compound; symmetry; functional; cell volume (Z = 1) [Å³]; volume per atom [Å³]
Ag3TlZrS4; P-43m, No. 215; HSE06; 251.2; 27.92